Calculated properties

HSE06 run on MgFeTi4O10 (Amm2) finished: HSE06 Young's modulus = 196 GPa, shear modulus μ = 74.2 GPa, bulk modulus calculated with the HSE06 hybrid functional = 186 GPa
HSE06 run on Ba5Pt2O9 (P321) finished: HSE06 Young's modulus = 86 GPa, shear modulus (HSE06) = 32 GPa, modulus of volume elasticity = 81.7 GPa